CoIrS4 (P21/c, monoclinic) by r2SCAN → elastic constant C44 86.0 GPa, elastic constant C55 78.6 GPa, elastic constant C66 78.1 GPa, elastic constant C15 16.7 GPa, elastic constant C25 -4.0 GPa, elastic constant C35 -14.9 GPa
YInC3N6 (Cm, monoclinic) by DD-PBE0 → strong-absorption onset (α = 10 μm⁻¹) 4.572 eV, spectral reflectance at 589 nm 13.15 %, refractive index at 589 nm 2.138, extinction coefficient k at 589 nm 0.000, refractive index at 193 nm 2.354, extinction coefficient k at 193 nm 0.687
ZrCo2Ga3 (P6/mmm, hexagonal) by r2SCAN → position of the reflectivity dip 420 nm, reflectance R(λ_dip) 40 %
cubic CdSe(100)/CdZnTe2(001) [zincblende (100)] junction, coincidence cell 4 by r2SCAN+rVV10 with dielectric-dependent hybrid r2SCAN band edges (remark: not checked against measurements) → valence band offset Ev(CdSe) − Ev(CdZnTe2) -0.82 eV, conduction band offset Ec(CdSe) − Ec(CdZnTe2) -0.87 eV